{"formula": "P63/mmc Ti2GaC(0001) on Pm-3m LaB6(111)", "xc": "r2SCAN+rVV10", "work of separation [J/m^2]": 3.86, "d_min (film–substrate) [angstrom]": 2.40, "V_CPD [eV]": 0.835}
{"formula": "Cu9In4", "sg": "P-43m", "xc": "DFT (r2SCAN)", "bulk modulus K [GPa]": 121}
{"formula": "CuTaO3", "sg": "C2/m", "xc": "r2SCAN+U", "ρ [g/cm³]": 6.65, "energy relative to competing phases [meV atom⁻¹]": 35}
{"formula": "MoPd3Pt4", "sg": "I4/mmm", "xc": "DFT (r2SCAN)", "d ln M/d ln V": 1.89, "bulk modulus −V(∂P/∂V) [GPa]": 238}
{"formula": "ZrV2B6", "sg": "P6/mmm", "xc": "DFT (r2SCAN)", "Zr 4d projected DOS at the Fermi level (states/eV per Zr atom)": 0.26, "V 3d projected DOS at the Fermi level (states/eV per V atom)": 1.40, "B 2p projected DOS at the Fermi level (states/eV per B atom)": 0.079}
{"formula": "Zn2SnSe4", "sg": "I-42m", "xc": "r2SCAN+rVV10", "bulk modulus −V(∂P/∂V) [GPa]": 40.2}
{"formula": "magnesium silicon diphosphide (010) surface", "sg": "Pna2_1", "case": "terminated by P over MgSi, from the bulk band edges", "xc": "hybrid DFT (HSE06)", "surface EA [eV]": 3.28}
{"formula": "ScPSe2S2", "sg": "P-1", "xc": "r2SCAN+rVV10 and r2SCAN", "effective LO phonon energy ħω_LO [meV]": 35}
{"formula": "Hf4ZnGeC2", "sg": "P-6m2", "xc": "DFT (r2SCAN)", "size of the Ge NMR quadrupolar coupling CQ [MHz]": 99.7, "highest zero-field quadrupole resonance frequency of the Ge nuclei [MHz]": 16.6, "principal EFG component Vzz at the C site [×10²¹ V/m²]": 0.16, "quadrupole asymmetry parameter for carbon": 0.00}
{"formula": "BaSrPdO3", "sg": "Imm2", "xc": "DFT (r2SCAN)", "remark": "signs depend on the cell's orientation", "d15 [pC/N]": 9.1, "d24 [pC/N]": 1.9, "d31 [pC/N]": -0.6, "d32 [pC/N]": 0.7, "d33 [pC/N]": -1.3}
{"formula": "V3Cr2Ni", "sg": "P4/mmm", "xc": "r2SCAN + spin-orbit coupling", "magnetocrystalline anisotropy constant [MJ/m³]": -0.34, "spin magnetization μ₀M [T]": 0.13}
{"formula": "BaSrHf2O6", "sg": "I-42m", "xc": "DFT (LDA)", "remark": "doubtful: it includes the strain energy of another functional's geometry", "formation energy from the elements [eV/atom]": -3.76}
{"formula": "Ca2ScRhO6", "sg": "P2_1/c", "xc": "DFT (r2SCAN)", "average partial charge on calcium by Bader partitioning [e]": 1.60, "average partial charge on scandium by Bader partitioning [e]": 2.07, "average partial charge on rhodium by Bader partitioning [e]": 1.84, "average partial charge on oxygen by Bader partitioning [e]": -1.19}
{"formula": "Zn2TiO4", "sg": "Imma", "xc": "r2SCAN shifted to the HSE06 gap", "static refractive index n(0)": 2.13, "electronic dielectric constant": 4.53, "real refractive index (589 nm)": 2.20, "zero-frequency electronic birefringence Δn(0)": 0.134, "Δn(589 nm)": 0.159, "constringence": 21, "experimental value": "Zn2TiO4 (Fd-3m): refractive index = 2.17 (at 589 nm)"}
{"formula": "K3FeO3", "sg": "C2/m", "xc": "r2SCANh", "formation energy from the elements [eV/atom]": -1.66}
{"formula": "SrGa5", "sg": "I4/mmm", "xc": "DFT (r2SCAN)", "formation energy from the elements [eV/atom]": -0.38}